Compound, Symmetry, Case, Method, Cleavage energy [J/m2]
PbBi2S4, R-3m, "sheet, 2 layers", rVV10, 0.4
aluminum monoselenide (AlSe), "P63mc, #186", "free-standing 2D crystal, 4L", LDA, 0.1
yttrium bromide (YBr3), "R-3, #148", "free-standing 2D crystal, 1 ML", rVV10, 0.2
InGeS3, "P-31m, #162", "free-standing 2D crystal, 4L", rVV10, 0.3